First-principles data

- InZn₅La₆ [Cmmm]: DFT-r2SCAN elastic constant (C11) 86.4 GPa, elastic constant (C12) 20.2 GPa, elastic constant (C13) 38.3 GPa, elastic constant (C22) 85.8 GPa, elastic constant (C23) 38.5 GPa, elastic constant (C33) 64.4 GPa
- NaNiSO₄F [C2/c]: r2SCAN+U elastic constant (C46) 4.8 GPa